DFT results

Al5N4As [Cm], neutral N vacancy (site 1 of 2), 30-atom cell, from the pure elements / SevenNet-0 (machine-learned potential) / formation energy E_f: 4.2 eV
Cu4TiS4 [I-42m, tetragonal], neutral S vacancy defect (Vac_S), S-rich chemical potentials / r²SCAN / formation energy E_f: 3.8 eV
W2TiMoS8 [P3m1, trigonal], neutral W antisite on the Ti site (W_Ti), 48-atom supercell, referenced to the pure elements / LDA (remark: doubtful: it includes the strain energy of another functional's geometry) / formation energy E_f: 1.5 eV
Pt2Pd [I4/mmm, tetragonal], neutral Pd vacancy defect (Vac_Pd), 27-atom simulation cell, Pd-rich chemical potentials / PET-OMat-S (machine-learned potential) / formation energy E_f: 1.1 eV
Ba3FeN3 [P63/m, hexagonal], neutral N vacancy defect (Vac_N), N-rich chemical potentials / r²SCAN / formation energy E_f: 2.5 eV
MoCr2 [P63/mmc, hexagonal], neutral Cr vacancy defect (Vac_Cr) (12-fold site), 36-atom simulation cell, Cr-rich chemical potentials / PBEsol / formation energy E_f: 2.0 eV
Mo4P3As5 [Cm], neutral As vacancy (site 5 of 5), 36-atom cell, from the pure elements / HSE06 (remark: doubtful: it includes the strain energy of another functional's geometry) / formation energy E_f: 2.4 eV
Zr10Ga6C [P-31m, trigonal], neutral Zr vacancy defect (Vac_Zr) (site 1 of 3), 34-atom supercell, referenced to the pure elements / r²SCAN / formation energy E_f: 3.0 eV
ordered Mg0.4Cd0.6S [R3m, rhombohedral], neutral S vacancy defect (Vac_S) (site 4 of 5), 30-atom supercell, referenced to the pure elements / r2SCAN+rVV10 / formation energy E_f: 3.4 eV
Bi2Pd [Pa-3], neutral Bi-on-Pd antisite, 24-atom cell, Bi-rich / PBEsol (remark: doubtful) / formation energy E_f: 0.9 eV
CoF2 [P42/mnm, tetragonal], neutral Co vacancy defect (Vac_Co), Co-rich chemical potentials / r2SCAN+U / formation energy E_f: 5.2 eV
K2BaThS4 [P2/m, monoclinic], neutral interstitial Ba (Ba_i), 32-atom supercell, referenced to the pure elements / PBEsol (remark: doubtful) / formation energy E_f: 0.7 eV
La2GeBr2 [P-3m1, trigonal], neutral Br antisite on the La site (Br_La), 35-atom supercell, referenced to the pure elements / LDA (remark: doubtful: it includes the strain energy of another functional's geometry) / formation energy E_f: 2.4 eV
Mg2AuAg [P4/mmm, tetragonal], neutral Au antisite on the Ag site (Au_Ag), 32-atom supercell, referenced to the pure elements / r2SCAN-L (remark: doubtful: it includes the strain energy of another functional's geometry) / formation energy E_f: -0.8 eV
VPt3Se8 [P2/m], neutral Se-on-Pt antisite (site 2 of 3), 24-atom cell, from the pure elements / PET-OMat-S (machine-learned potential) (remark: doubtful: it includes the strain energy of another functional's geometry) / formation energy E_f: 1.9 eV
Nb4GeC2Sb [P-6m2, hexagonal], neutral Nb vacancy defect (Vac_Nb) (site 1 of 2), 32-atom supercell, referenced to the pure elements / MACE-MPA-0 (machine-learned potential) / formation energy E_f: 2.6 eV